DFT results

Q: What does r2SCAN+D3(BJ) give for Hf2PtS2Se4 (space group Cm)?
A: The shortest Se–neighbor distance in the first coordination shell is 2.516 Å and the longest Se bond length in the first coordination shell is 2.711 Å.